{"formula": "SnSe2", "sg": "Fd-3m", "xc": "r2SCAN+rVV10", "ρ [g/cc]": 5.76, "decomposition energy (negative if stable) [meV per atom]": 6, "E_coh [eV/atom]": 3.39, "experimental value": "SnSe2 (P-3m1): cohesive energy 3.03 eV per atom (heats of formation); SnSe2 (trigonal, P-3m1): density 6.01 g/cm³"}